Computed values

Li3Ni2O5 [C2/m] was studied in r²SCAN, where its cell volume (Z = 4) equals 322.8 Å³ and its volume per atom equals 8.070 Å³.
La$_{5}$Au$_{2}$Bi [I4/mcm] was studied in r²SCAN+rVV10, where its conventional cell volume (32 atoms) equals 990.7 Å³.
KCu$_{3}$O$_{2}$(AsO$_{4}$)$_{2}$ [C2/m] was studied in r²SCAN, where its cell volume equals 421.1 Å³ and its number of atoms in the cell equals 32.
LaUW$_{2}$B$_{8}$ [Amm2] was studied in PET-OMat-S (machine-learned potential), where its cell volume V (24 atoms) equals 264.0 Å³.